Computed values

We ran PET-OMat-S (machine-learned potential) on Ti₃Bi₂ intermetallic [R3̄m] and found that its elastic constant C44 is 44.97 GPa, its Poisson's ratio (Hill average) is 0.306, its longitudinal speed of sound in a polycrystal is 3.769 km/s, its transverse speed of sound in a polycrystal is 1.993 km/s and its elastic Debye temperature is 237.5 K.

When RbK₂ScCl₆ (rubidium potassium scandium chloride) [R3̄] is calculated with PET-OMat-S (machine-learned potential), the elastic constant C44 is 5.92 GPa, the highest zone-centre vibration of the computed cell is 264.2 cm⁻¹, the energy of mixing from K3ScCl6 and Rb3ScCl6 in the R-3 structure is 5.026 meV/atom, the Poisson's ratio (Hill average) is 0.336, the longitudinal speed of sound in a polycrystal is 3.225 km/s and the transverse speed of sound in a polycrystal is 1.603 km/s.

When Ti2V2Ru [R-3m] is calculated with MACE-MPA-0 (machine-learned potential), the elastic constant C44 is 30.56 GPa, the Poisson's ratio (Hill average) is 0.378, the longitudinal speed of sound in a polycrystal is 5.398 km/s, the transverse speed of sound in a polycrystal is 2.388 km/s and the elastic Debye temperature is 327.8 K.

We ran PET-OMat-S (machine-learned potential) on Cr2Fe2PtNi3 [I4mm] and found that its elastic constant C44 is 128.6 GPa, its Poisson's ratio (Hill average) is 0.262, its longitudinal speed of sound in a polycrystal is 5.414 km/s, its transverse speed of sound in a polycrystal is 3.076 km/s and its elastic Debye temperature is 447.2 K.